Computed values

| Formula | Space group | Method | Result |
|---|---|---|---|
| tetragonal Ge1 O4 W1 | I-4m2 | PET-OMAD-S (machine-learned potential) | cell volume V 165.5 Å³; number of atoms in the cell 12 |
| cubic Be1 Cd3 Se4 | P-43m | r²SCAN | cell volume V (Z = 1) 203.6 Å³ |
| hexagonal Ni2 Y1 Zn1 | P63/mmc | GGA-PBEsol | cell volume V 126.1 Å³; number of atoms in the cell 8; volume per atom 15.76 Å³ |
| tetragonal As1 Ba1 Bi1 Mn1 | I4/mmm | PET-OMat-S (machine-learned potential) | cell volume V (16 atoms) 473.2 Å³ |
| rhombohedral Fe4 Hf3 O12 | R3m | r²SCAN+U | cell volume V (hexagonal axes, Z = 3) 690.8 Å³ |
| rhombohedral N2 Si1 Zn1 | R3m | vdW-DF-cx | cell volume V (hexagonal axes, 12 atoms) 126.4 Å³ |
| krutaite (CuSe2) | - | GGA-PBE | cell volume V 235.5 Å³; number of formula units Z 4; volume per atom 19.63 Å³ |
| hexagonal Ir1 Pb1 | P63/mmc | SevenNet-0 (machine-learned potential) | cell volume V 86.99 Å³; number of formula units Z 2 |
| trigonal O6 Tc2 Ti1 | P-31m | r²SCAN | cell volume V (9 atoms) 94.32 Å³; volume per atom 10.48 Å³ |
| tetragonal Al5 Ni2 Pt1 | I4/mmm | r²SCAN | cell volume V (16 atoms) 212.1 Å³ |
| monoclinic Ge1 Hf2 O6 | C2/c | r²SCAN | cell volume V (72 atoms) 766.1 Å³ |
| cubic Ca3 Ge1 N1 | Pm-3m | r²SCAN | cell volume V 110.1 Å³; number of atoms in the cell 5 |
| Rb5K3H8 | R-3m | r²SCAN+rVV10 | cell volume V (hexagonal axes) 1188 Å³; number of formula units Z 3 |
| trigonal Bi1 Br9 Cs3 Sb1 | P3m1 | GGA-PBE | cell volume V 581.5 Å³; number of formula units Z 1; volume per atom 41.53 Å³ |
| monoclinic Nb2 O7 Th1 | C2/m | r²SCAN | cell volume V 500.0 Å³; number of formula units Z 4; volume per atom 12.50 Å³ |
| AgNOF4 | P21/m | r²SCAN | cell volume V (14 atoms) 195.9 Å³ |
| Na2LiPS4 | I-42m | r²SCAN | cell volume V 317.0 Å³; number of atoms in the cell 16; volume per atom 19.81 Å³ |
| Pb2TeS | Fmmm | PET-OMat-S (machine-learned potential) | cell volume V (32 atoms) 953.3 Å³ |
| triclinic Mn3 O8 V2 | P-1 | r²SCAN+rVV10 | cell volume V 153.6 Å³; number of atoms in the cell 13; volume per atom 11.81 Å³ |
| monoclinic Ge1 Ir1 Na2 O6 | P21/c | r²SCAN | cell volume V (Z = 2) 204.6 Å³; volume per atom 10.23 Å³ |
| cubic double perovskite MgSr2TeO6 | Fm-3m | LAK | cell volume V 503.1 Å³; number of formula units Z 4 |
| antifluorite K2SnCl6 | - | GGA-PBEsol | cell volume V (36 atoms) 976.0 Å³ |
| trigonal Br1 Cs3 H2 | P-3m1 | r²SCAN+rVV10 | cell volume V (Z = 1) 217.3 Å³; volume per atom 36.21 Å³ |
| Ba3SrBi2 | Immm | GGA-PBE | cell volume V 540.3 Å³; number of formula units Z 2 |